[PBE with spin-orbit coupling, self-consistent] Fe2Ir2Al (space group I4/mmm, tetragonal): self-consistent PBE magnetocrystalline anisotropy constant K = 9.70 MJ/m³, MCA energy per magnetic site (SCF, PBE) = 1.000 meV
[PBE with spin-orbit coupling, self-consistent] Mn3Rh4Bi (space group R-3m, rhombohedral): self-consistent PBE magnetocrystalline anisotropy constant K = 1.67 MJ/m³, MCA energy per magnetic site (SCF, PBE) = 0.251 meV